Computed values

PdNb5Li2 (P4/nmm) was studied in PBEsol with the coupling to phonons, where its Sommerfeld coefficient equals 31.65 mJ/(mol K²).